Computed values

formula & symmetry & system & functional & remark & result \\
\hline
Sr$_3$Ca$_2$(PO$_4$)$_3$F & P1, No. 1 & - & r2SCAN & - & formation energy from the elements -3.26 eV atom⁻¹ \\
C$_{17}$H$_{14}$ClN$_3$O$_4$ & C2/c, No. 15 & - & r²SCAN+rVV10 shifted to the HSE06 gap & - & lowest photon energy with direct absorption coefficient α$_{dir}$ ≥ 1 μm⁻¹ 3.80 eV; calculated absorption onset relative to the band gap 0.06 eV; lowest photon energy with direct absorption coefficient α$_{dir}$ ≥ 10 μm⁻¹ 4.13 eV; 589 nm absorption coefficient due to k-conserving transitions 0.00 per μm; ideal solar cell efficiency for a 0.5 μm thick absorber with direct absorption only 0.3 % \\
Ca$_3$P & Pnma, No. 62 & - & r²SCAN+rVV10 & - & spontaneous magnetization 0.095 T; spin polarization at the Fermi level 94 % \\
Cu$_2$AuSiSe$_4$ & I$\bar{4}$2m, No. 121 & - & r2SCAN & - & color coordinate L* 57; CIE a* -9; colour coordinate b* -1; CIELAB chroma C* 9 \\
quartz-type GaPO$_4$ & - & p-type conduction & HSE06 + SOC & The holes are so heavy that they may hop rather than move in bands, which the calculation assumes & absolute Seebeck coefficient S(T = 300 K) at doping level N = 1e+18 cm⁻³ 831 μV K⁻¹; absolute Seebeck coefficient S(T = 300 K) at doping level N = 1e+19 cm⁻³ 633 μV K⁻¹; absolute Seebeck coefficient S(T = 300 K) at doping level N = 1e+20 cm⁻³ 434 μV K⁻¹; absolute Seebeck coefficient S(T = 300 K) at doping level N = 1e+21 cm⁻³ 233 μV K⁻¹ \\
ThPaSi$_2$O$_8$ & I$\bar{4}$m2, No. 119 & - & HSE06 & - & size of the largest magnetic moment inside any protactinium atomic sphere 0.83 Bohr magnetons \\
Cs$_3$KCo$_2$Cl$_8$ & P$\bar{3}$m1, No. 164 & - & HSE06 & - & size of the largest magnetic moment inside any cobalt atomic sphere 2.58 Bohr magnetons \\
Cs2O12Te3U & R-3m & - & r2SCAN & - & EFG V$_{zz}$ (Cs) -1.85 ×10²¹ V/m²; electric field gradient asymmetry η at the cesium nucleus 0.00; Cs quadrupolar coupling constant C$_Q$ (absolute value) 0.154 MHz; highest Cs NQR frequency 0.033 MHz; EFG V$_{zz}$ (Te) -10.6 ×10²¹ V/m²; electric field gradient asymmetry η at the tellurium nucleus 0.59 \\